r2SCAN shifted to the HSE06 gap predicts that Na3Rh3PuS8 [R-3m] has a refractive index for 589 nm light polarised normal to the c axis of 3.54 and a refractive index along the c axis at 589 nm of 2.88.